Calculations on Co2YLa2B2N3 [No. 139] with r2SCAN yield a La 5d partial density of states at the Fermi level per eV per La atom of 0.25, a La 4f partial density of states at the Fermi level per eV per La atom of 0.033, an Y 4d partial density of states at the Fermi level per eV per Y atom of 0.12, a Co 3d partial density of states at the Fermi level per eV per Co atom of 0.45, a B 2p partial density of states at the Fermi level per eV per B atom of 0.24 and a N 2p partial density of states at the Fermi level per eV per N atom of 0.050.
Calculations on CuNi2Sc3 [No. 123] with r2SCAN yield a Sc 3d partial density of states at the Fermi level per eV per Sc atom of 0.64, a Ni 3d partial density of states at the Fermi level per eV per Ni atom of 0.43 and a Cu 3d partial density of states at the Fermi level per eV per Cu atom of 0.12.
With r2SCAN, we obtain for GaPbTeO6 [No. 163] an O 2p partial density of states at the Fermi level per eV per O atom of 0.21.
Calculations on In2TcTh6 [No. 189] with r2SCAN yield a Th 6d partial density of states at the Fermi level per eV per Th atom of 0.70, a Th 5f partial density of states at the Fermi level per eV per Th atom of 0.23, a Tc 4d partial density of states at the Fermi level per eV per Tc atom of 0.34, an In 5s partial density of states at the Fermi level per eV per In atom of 0.066 and an In 5p partial density of states at the Fermi level per eV per In atom of 0.38.
With r2SCAN, we obtain for ZnNi2Nb [No. 123] a Nb 4d partial density of states at the Fermi level per eV per Nb atom of 0.79, a Ni 3d partial density of states at the Fermi level per eV per Ni atom of 0.56 and a Zn 3d partial density of states at the Fermi level per eV per Zn atom of 0.009.
Calculations on Ir3Cu3S8 [No. 166] with r2SCAN yield a Cu 3d partial density of states at the Fermi level per eV per Cu atom of 0.56, an Ir 5d partial density of states at the Fermi level per eV per Ir atom of 0.65 and a S 3p partial density of states at the Fermi level per eV per S atom of 0.59.
With r2SCAN+rVV10, we obtain for VMn2Na2Te6 [No. 12] a Mn 3d partial density of states at the Fermi level per eV per Mn atom of 0.22, a V 3d partial density of states at the Fermi level per eV per V atom of 1.16, a Te 5s partial density of states at the Fermi level per eV per Te atom of 0.010 and a Te 5p partial density of states at the Fermi level per eV per Te atom of 0.45.
Calculations on IrSc6Sb2 [No. 189] with r2SCAN yield a Sc 3d partial density of states at the Fermi level per eV per Sc atom of 0.68, an Ir 5d partial density of states at the Fermi level per eV per Ir atom of 0.24, a Sb 5s partial density of states at the Fermi level per eV per Sb atom of 0.008 and a Sb 5p partial density of states at the Fermi level per eV per Sb atom of 0.058.
Calculations on Gd2C3 [I-43d] with r2SCAN yield a Gd 5d partial density of states at the Fermi level per eV per Gd atom of 0.16, a Gd 4f partial density of states at the Fermi level per eV per Gd atom of 0.024 and a C 2p partial density of states at the Fermi level per eV per C atom of 0.075.
Calculations on Zn2Pd2Y [No. 139] with r2SCAN yield an Y 4d partial density of states at the Fermi level per eV per Y atom of 0.70, a Pd 4d partial density of states at the Fermi level per eV per Pd atom of 0.15 and a Zn 3d partial density of states at the Fermi level per eV per Zn atom of 0.007.
With r2SCAN, we obtain for ZnPtZrMg [No. 216] a Zr 4d partial density of states at the Fermi level per eV per Zr atom of 1.18, a Pt 5d partial density of states at the Fermi level per eV per Pt atom of 0.21 and a Zn 3d partial density of states at the Fermi level per eV per Zn atom of 0.019.
Calculations on InAu2MgBa [No. 119] with r2SCAN yield a Ba 5d partial density of states at the Fermi level per eV per Ba atom of 0.77, an Au 5d partial density of states at the Fermi level per eV per Au atom of 0.079, an In 5s partial density of states at the Fermi level per eV per In atom of 0.078 and an In 5p partial density of states at the Fermi level per eV per In atom of 0.90.